Calculated properties

Compound & Space group & Theory & Result \\
\hline
rhombohedral CoPd & R-3m, #166 & PW91 & conventional cell volume (hexagonal axes, Z = 3) 80.19 Å³ \\
orthorhombic SrCoZr2N4 & Cmcm, #63 & r²SCAN & unit cell volume 415.4 Å³; number of formula units Z 4 \\
B4 MgO & - & HISS & volume of the conventional unit cell (Z = 2) 46.68 Å³ \\
γ-InSe & - & rev-vdW-DF2 & unit-cell volume (hexagonal axes, Z = 6) 358.3 Å³; volume per atom 29.86 Å³ \\